DFT results

Al2YSbSe6 (space group Pm, #6) by r2SCAN+rVV10 → cell volume V 276.6 Å³, number of formula units Z 1, volume per atom 27.66 Å³
In31GdO48 (space group R-3, #148) by DFT-r2SCAN → cell volume V (hexagonal axes, Z = 3) 3166 Å³, volume per atom 13.19 Å³
Pb2Sn2Se2STe (space group Cm) by DFT-HSE06 → cell volume V 466.7 Å³, number of formula units Z 2
Ga3YN4 (space group I-42m, #121) by DFT-PBEsol → cell volume V (16 atoms) 204.7 Å³
silver niobate (space group P2_1/c, #14) by DFT-PBEsol → cell volume V 239.3 Å³, number of atoms in the cell 20
MoO (space group P-3m1) by DFT-r2SCAN → cell volume V 51.68 Å³, number of formula units Z 2
YTlS2 (space group R-3m, #166) by RPBE → cell volume V (hexagonal axes) 331.4 Å³, number of formula units Z 3
Ni12AlSi3 (space group P4/mmm) by SevenNet-0 (machine-learned potential) → cell volume V 173.3 Å³, number of formula units Z 1
NbCaO3 (space group I4/mcm, #140) by DFT-r2SCAN → cell volume V 247.2 Å³, number of atoms in the cell 20
TaMgLaCaO6 (space group Pc, #7) by DFT-HSE06 → cell volume V 246.4 Å³, number of atoms in the cell 20
Zn2Mg2Se3Te (space group Cm, #8) by DFT-PBEsol → cell volume V (16 atoms) 410.8 Å³
CsZr3CoP2S2 (space group P21/m) by DFT-r2SCAN → cell volume V (Z = 2) 365.9 Å³, volume per atom 20.33 Å³